First-principles data

With r2SCAN meta-GGA, we obtain for YPd₈Au₂ (space group C2/m) a shear modulus of 48.0 GPa, a Young's modulus of 131 GPa, a Poisson ratio of 0.36, a density of 12.4 g/cm³, a hydrostatic bulk modulus of 158 GPa and a universal anisotropy index of 1.3.

Calculations on a crystalline MoTaN₂ gate electrode on HfO₂, with 7 O/nm² at the interface with r2SCAN meta-GGA (remark: a learned potential made the glass) yield a work function of the parted electrode of 6.613 eV.

Calculations on La₂Ru₂GaSi (space group P4mm) with DFT (PBEsol) yield a volume of 21.4 Å³ per atom.

With r²SCAN shifted to the HSE06 gap, we obtain for NaSb₃O₄Cl₂ (space group Amm2) a refractive index at 589 nm (along a) of 2.35, a refractive index at 589 nm (along b) of 2.35 and a refractive index at 589 nm (along c) of 2.20.

With r2SCAN meta-GGA, we obtain for CoBeB (space group Cc) a density of 5.74 g/cm³, an energy above competing phases of -9 meV/atom, a cohesive energy of 5.18 eV/atom and a states at Fermi level of 0.23 per eV per atom.

With r2SCAN meta-GGA, we obtain for BaHfS₃ (space group R3̄c) a mean electron mass of 0.33 electron masses.

With r2SCAN meta-GGA, we obtain for Ba₃LaRh₂O₉ (space group P3̄m1) a site moments (Rh) of 0.73 μB.

Calculations on CrNb₂O₆ (space group C2/m) with r²SCAN+U yield a mean field temperature of 54 K and a Curie Weiss temperature of 46 K.